First-principles data

| Formula | Symmetry | Functional | Result |
|---|---|---|---|
| L12 ZrRh3 | - | SevenNet-0 (machine-learned potential) | unit cell volume (Z = 1) 62.93 Å³; volume per atom 15.73 Å³ |
| rhombohedral bismuth monotelluride (BiTe) | R-3m, #166 | r²SCAN+rVV10 | unit cell volume (hexagonal axes) 397.4 Å³; number of atoms in the cell 12 |
| ZnSnSb2 | I-42d | GGA-PBE | cell volume 523.4 Å³; number of formula units Z 4 |
| tetragonal ErRuNiSi2 | I-4m2, #119 | GGA-PBE | cell volume 158.2 Å³; number of formula units Z 2 |